Computed values

crystal & symmetry & method & near-Fermi-level density of states (DOS, window half-width ≈ 0.2 eV) [states/eV per atom] & electron spin polarization in an energy window around EF [%] & maximum spin magnetic moment on a single atom [μ_B] \\
\hline
SmAg2Ge2 & I4/mmm & PBEsol & 2.358 & 88.26 & 5.419 \\